{"formula": "TcMn6Os", "sg": "P-6m2", "xc": "GGA-PBEsol", "shear elastic modulus [GPa]": 144, "E [GPa]": 377}
{"formula": "Lu₃Y₅O₁₂", "sg": "P1", "xc": "r²SCAN", "shear elastic modulus [GPa]": 69.1, "E [GPa]": 180, "negative ratio of transverse to axial strain": 0.31, "volumetric mass density [g/cm^3]": 6.64, "K [GPa]": 155, "universal anisotropy index A^U": 0.10}
{"formula": "Mn₅Ge", "sg": "Cmmm", "case": "NM calculation", "xc": "r²SCAN", "shear elastic modulus [GPa]": 47.6, "E [GPa]": 135}
{"formula": "C10H12O4", "sg": "P-1", "xc": "r2SCAN+rVV10", "shear elastic modulus [GPa]": 7.1, "E [GPa]": 18.2, "negative ratio of transverse to axial strain": 0.29, "volumetric mass density [g/cm^3]": 1.42, "K [GPa]": 12.5, "universal anisotropy index A^U": 6.2}
{"formula": "ThCoSn", "sg": "P6̄2m", "xc": "r²SCAN", "shear elastic modulus [GPa]": 52.1, "E [GPa]": 136, "negative ratio of transverse to axial strain": 0.31, "volumetric mass density [g/cm^3]": 10.8, "K [GPa]": 116, "universal anisotropy index A^U": 0.24}
{"formula": "Cs₂PbBr₆", "sg": "Fm3̄m", "xc": "r2SCAN+rVV10", "shear elastic modulus [GPa]": 8, "E [GPa]": 21}
{"formula": "Sb₂As", "sg": "C2/m", "xc": "r2SCAN+rVV10", "shear elastic modulus [GPa]": 24.9, "E [GPa]": 62.7, "negative ratio of transverse to axial strain": 0.26, "volumetric mass density [g/cm^3]": 6.67, "K [GPa]": 40.3, "universal anisotropy index A^U": 6.0}
{"formula": "BaSrZn", "sg": "P4/nmm", "xc": "r2SCAN+rVV10", "shear elastic modulus [GPa]": 11.4, "E [GPa]": 28.1, "negative ratio of transverse to axial strain": 0.23, "volumetric mass density [g/cm^3]": 4.08, "K [GPa]": 17.4, "universal anisotropy index A^U": 0.35}